PBE run on Na2CdPb (#216) finished: unit-cell volume (Z = 4) = 425.0 Å³
rigid-ion Morse (force field) run on MgZnSc4O8 (#216) finished: unit-cell volume (56 atoms) = 667.8 Å³
PBEsol run on low-temperature Ni3Sn2 finished: unit-cell volume (20 atoms) = 293.2 Å³
r2SCAN run on Ti3VCr2N2 (#164) (remark: doubtful) finished: unit-cell volume (16 atoms) = 201.3 Å³
PBE run on AlTaS4 (Cmmm) finished: unit-cell volume = 240.0 Å³, number of formula units Z = 2
PBEsol run on Ir2Pd2SbAs (#99) finished: unit-cell volume (6 atoms) = 99.65 Å³
SevenNet-0+D3(BJ) (machine-learned potential) run on CdI2-type MgBr2 (P-3m1) finished: unit-cell volume = 80.53 Å³, number of formula units Z = 1
r2SCAN+rVV10+SOC run on C4Cl3CoO4Si (#146) finished: unit-cell volume (hexagonal axes) = 717.8 Å³, number of atoms in the cell = 39